First-principles data

| Formula | Space group | Theory | Remark | Result |
|---|---|---|---|---|
| CsLiI2 | P4/nmm, tetragonal | rev-vdW-DF2 | - | cell volume 331.9 Å³; number of formula units Z 2; volume per atom 41.48 Å³ |
| C18H14O2S2 | P-1, triclinic | PET-MAD-S 1.6+D3(BJ) (machine-learned potential) | - | volume of the unit cell 370.2 Å³; number of formula units Z 1 |
| Pm2TbYN4 | P2/m, monoclinic | DFT (r2SCAN) | - | cell volume (8 atoms) 125.7 Å³; volume per atom 15.71 Å³ |
| KNaO | P-62m, hexagonal | DFT (r2SCAN) | - | unit cell volume (Z = 3) 143.3 Å³ |
| CsTl2CuCl5 | I422, tetragonal | r2SCAN+U+rVV10 | - | unit cell volume (36 atoms) 1029 Å³; volume per atom 28.57 Å³ |
| SrPdSi3 | I4mm, tetragonal | DFT (r2SCAN) | - | unit cell volume (10 atoms) 186.1 Å³; volume per atom 18.61 Å³ |
| Zn4SeS2Te | Cm, monoclinic | Stillinger-Weber (force field) | - | conventional cell volume 366.4 Å³; number of atoms in the cell 16 |
| CaZrBi2 | R-3m, rhombohedral | BLYP | - | conventional cell volume (hexagonal axes) 384.8 Å³; number of formula units Z 3 |
| TaRh | P4/mmm, tetragonal | PET-OMAD-S (machine-learned potential) | - | cell volume V (Z = 1) 30.74 Å³ |
| HfMoS4 | Cm | PBE+D3(BJ) | - | conventional cell volume 227.8 Å³; number of atoms in the cell 12 |
| TiZnCd2In3 | C2/m, monoclinic | MACE-MPA-0 (machine-learned potential) | - | cell volume (Z = 2) 313.5 Å³ |
| AuSbAs | P3m1, trigonal | DFT (LDA) | - | unit-cell volume 63.23 Å³; number of atoms in the cell 3; volume per atom 21.08 Å³ |
| YTaO4 | Cmc21 | SevenNet-l3i5 (machine-learned potential) | - | cell volume V 327.4 Å³; number of atoms in the cell 24 |
| CaYScO4 | Pnma, orthorhombic | DFT (r2SCAN) | - | unit-cell volume 351.4 Å³; number of atoms in the cell 28 |
| NiPt3Pd2Au2 | Fmm2, orthorhombic | MACE-MPA-0 (machine-learned potential) | - | volume of the conventional unit cell 503.1 Å³; number of formula units Z 4 |
| CO2 | P42/mnm, tetragonal | rVV10 | doubtful: two programs disagree under rVV10 | conventional cell volume (6 atoms) 81.71 Å³ |
| Ta2MoOs | Fm-3m | DFT (PBEsol) | - | cell volume V 255.3 Å³; number of atoms in the cell 16 |
| Cd3HgSe4 | Pm, monoclinic | Stillinger-Weber (force field) | - | cell volume V 222.4 Å³; number of formula units Z 1 |
| Al2TeSe2 | I41md, tetragonal | r2SCAN+rVV10 | - | volume of the unit cell 563.2 Å³; number of formula units Z 4 |
| Mn8Co4Si3Ge | P-43m, cubic | DFT (r2SCAN) | doubtful | unit cell volume 183.0 Å³; number of formula units Z 1; volume per atom 11.44 Å³ |
| NbS2 | R-3m, rhombohedral | optB86b-vdW | - | unit-cell volume (hexagonal axes, 9 atoms) 176.1 Å³ |
| EuTmCuS3 | Cmcm, orthorhombic | PBE+U | - | conventional cell volume (24 atoms) 511.4 Å³ |
| La3Zn11 | Immm | DFT (r2SCAN) | - | volume of the conventional unit cell 539.6 Å³; number of formula units Z 2 |
| Mn3V2O10 | C2/m, monoclinic | r2SCAN+rVV10 | - | unit cell volume (Z = 2) 404.1 Å³; volume per atom 13.47 Å³ |
| PtAg | P-3m1, trigonal | PET-OMat-S (machine-learned potential) | - | conventional cell volume 65.76 Å³; number of formula units Z 2 |
| Fe2Ta | P63/mmc, hexagonal | EAM (force field) | - | unit cell volume (12 atoms) 156.4 Å³ |
| CoNi3Si2 | P-6m2, hexagonal | DFT (PBEsol) | - | conventional cell volume (Z = 1) 63.33 Å³ |
| Nb32Ge15B | Cm, monoclinic | DFT (r2SCAN) | - | unit cell volume (96 atoms) 1625 Å³ |
| Ag24FeSb7O32 | P1, triclinic | DFT (r2SCAN) | - | conventional cell volume (Z = 1) 878.7 Å³ |
| AgAuN2O6 | P2, monoclinic | MACE-MPA-0+D3(BJ) (machine-learned potential) | - | volume of the unit cell (10 atoms) 142.0 Å³ |
| La2Cu2Al | P4/mbm, tetragonal | r2SCAN+rVV10 | - | unit cell volume (10 atoms) 228.6 Å³ |
| K3Dy2YTe6 | C2/m, monoclinic | r2SCAN+rVV10 | - | unit cell volume (24 atoms) 835.4 Å³ |